Simulation summary

formula	space group	method	result
V₄Mo₂Ru₃ intermetallic	P3̄m1	DFT-r2SCAN	unit-cell volume (Z = 1) 124.2 Å³
HfIn₂ intermetallic	Pnma	DFT-r2SCAN	unit-cell volume (12 atoms) 262.7 Å³
magnesium silver tin telluride MgAg₂SnTe₄	I4̄2m	DFT-PBEsol	unit-cell volume (Z = 2) 523.1 Å³
tantalum niobium nitride Ta₂NbN₃	Cm	DFT-PBEsol	unit-cell volume (Z = 2) 127.8 Å³; volume per atom 10.65 Å³
VZnAsO₆	Cm	DFT-r2SCAN	unit-cell volume (Z = 2) 214.4 Å³; volume per atom 11.91 Å³
strontium bismuth iodide Sr₃BiI₃	Pm3̄m	r2SCAN+rVV10	unit-cell volume 297.6 Å³; number of atoms in the cell 7
InGaY2N4	P-42m	DFT-PBE	unit-cell volume 128.3 Å³; number of formula units Z 1
lithium beryllium chloride Li₁₈BeCl₂₀	P4̄2m	DFT-r2SCAN	unit-cell volume 802.2 Å³; number of formula units Z 1
Sc2O	I41/amd	DFT-PBEsol	unit-cell volume (12 atoms) 181.4 Å³
Bi₄Co₄Zr₄ScNaTe₂	P3m1	DFT-r2SCAN	unit-cell volume (Z = 1) 354.1 Å³
L10 FePd	P4/mmm	DFT (LDA)	unit-cell volume 25.49 Å³; number of formula units Z 1
RbGeTe₂	I4/mcm	DFT-r2SCAN	unit-cell volume 558.8 Å³; number of atoms in the cell 16
Zr4Al3	P6/mmm	DFT-r2SCAN	unit-cell volume 138.2 Å³; number of formula units Z 1
Ta3TiC2Ge2	P3m1	rMS-RPBEl	unit-cell volume (Z = 1) 111.4 Å³
TcN	Pm-3m	DFT-PBE	unit-cell volume 65.52 Å³; number of atoms in the cell 6
alpha-V₂O₅	-	optB88-vdW	unit-cell volume 179.1 Å³; number of formula units Z 2; volume per atom 12.79 Å³
LaCo9Si4	I4/mcm	DFT-r2SCAN	unit-cell volume (Z = 4) 693.3 Å³
rock salt RbCl	-	DFT-r2SCAN	unit-cell volume 289.4 Å³; number of atoms in the cell 8
In₂Ag₂GeSe₆	Cc	BLYP	unit-cell volume (44 atoms) 1342 Å³
Hg₂Cu₄SiGeS₄Se₄	P1	DFT-HSE06	unit-cell volume 342.5 Å³; number of formula units Z 1
lanthanum nitride La₂N	R3̄m	DFT (LDA)	unit-cell volume (hexagonal axes, Z = 3) 221.1 Å³
W₈Fe₂Al intermetallic	I4/mmm	DFT-r2SCAN	unit-cell volume (22 atoms) 331.5 Å³
rubidium tin oxide Rb₂SnO₂	P2₁2₁2₁	r2SCAN+D3(BJ)	unit-cell volume 474.7 Å³; number of formula units Z 4
Hf3Zr2S3Se7	P3m1	r2SCAN+D3(BJ)	unit-cell volume 366.9 Å³; number of atoms in the cell 15